DFT results

Formula & Method & Remark & Result \\
\hline
hexagonal tungsten carbide (10$\bar{1}$0)/tetragonal niobium arsenide (103) stack & r²SCAN+rVV10 & - & interface separation energy 2.35 J m⁻²; shortest film–substrate distance 1.91 Å; contact potential difference 0.605 eV \\
titanium dioxide (101) (I4$_1$/amd)/orthorhombic tantalum(V) nitride (001) stack & r²SCAN+rVV10 & - & interface separation energy 2.16 J m⁻²; shortest film–substrate distance 1.91 Å; interfacial dipole 1.63 eV \\
cubic barium fluoride (110)/orthorhombic scandium(III) selenide (001) stack & r²SCAN+rVV10 & - & interface separation energy 0.994 J m⁻²; shortest film–substrate distance 1.98 Å; interfacial dipole -1.68 eV \\
rhombohedral gallium oxide (01$\bar{1}$2)/monoclinic scandium niobate (010) stack & r²SCAN+rVV10 & - & interface separation energy 2.03 J m⁻²; shortest film–substrate distance 1.98 Å; interfacial dipole 0.71 eV \\
cubic zinc selenide (110)/hexagonal InGaO$_3$(11$\bar{2}$0) stack & r²SCAN+rVV10 & - & interface separation energy 0.83 J m⁻²; shortest film–substrate distance 1.93 Å; interfacial dipole 1.00 eV \\
In(101) on Ni2Si(100) (Co2Si structure) & r²SCAN+rVV10 & - & work of interfacial separation per unit area 2.15 J m⁻²; W$_{ad}$ (capped at 2γ_metal) 1.03 J m⁻²; contact angle (CA) 0 °; interfacial distance 1.73 Å \\
tetragonal FeNi(101)/hexagonal Al$_5$C$_3$N(0001) stack & r²SCAN+rVV10 & this method failed a lab check: work of separation & interface separation energy 1.92 J m⁻² \\
P63/mmc Os(0001) on Pnma GeSe(100) & r²SCAN+rVV10 & this method failed a lab check: work of separation & interface separation energy 1.92 J m⁻² \\
cubic aluminum phosphide (111)A/monoclinic ditellurium pentoxide (100) stack, lattice match 2 & r²SCAN+rVV10 & - & interface separation energy 3.16 J m⁻²; shortest film–substrate distance 1.52 Å; interfacial dipole -1.67 eV \\
tetragonal titanium hydride (112)/rock-salt mercury polonide (100) stack & r²SCAN+rVV10 & - & interface separation energy 1.41 J m⁻²; shortest film–substrate distance 2.82 Å; contact potential difference -1.37 eV \\
tetragonal calcium hydride iodide (001)/hexagonal tungsten diselenide (0001) stack & r²SCAN+rVV10 & - & interface separation energy 0.25 J m⁻²; shortest film–substrate distance 3.88 Å; interfacial dipole 0.01 eV \\